Crystal  Space group  Theory  Remark  Net magnetic moment [μB per formula unit]
GaF  #129  r²SCAN+rVV10  -  0.00
BaSrSm4O8  #26  r²SCAN+rVV10  4f moments left out  0.00
Ba3PbNiCrRe2O12  R3m  DFT (r2SCAN)  -  2.0
MnAl  P4/mmm  PBEsol+SOC  other calculations of this phase find no net moment  2.26